Calculated properties

Compound, Space group, Theory, Result
trigonal Ni2TiLaGe2, No. 164, r²SCAN, energy above hull 0.0 meV/atom; cohesive energy 5.06 eV/atom; states at Fermi level 0.60 per eV per atom; unenhanced Sommerfeld coefficient 8.52 mJ/(mol K²); density 7.18 g/cm³
Nb5Sn, Cmmm, r²SCAN, energy above hull 28 meV/atom; cohesive energy 6.03 eV/atom; states at Fermi level 0.82 per eV per atom; unenhanced Sommerfeld coefficient 11.64 mJ/(mol K²); density 8.72 g/cm³; formation energy with spin-orbit coupling -0.124 eV/atom
rhombohedral VAl2GaO6, No. 146, r2SCAN+U, vibrational entropy (50 K) 2 J/(mol K); vibrational entropy (100 K) 18 J/(mol K); vibrational entropy (200 K) 73 J/(mol K); vibrational entropy (298 K) 132 J/(mol K); vibrational entropy (600 K) 274 J/(mol K); vibrational entropy (1000 K) 394 J/(mol K)
hexagonal Fe3BaGe2, No. 194, r²SCAN, energy above hull 105 meV/atom; cohesive energy 4.18 eV/atom; states at Fermi level 0.65 per eV per atom; unenhanced Sommerfeld coefficient 9.24 mJ/(mol K²); density 6.55 g/cm³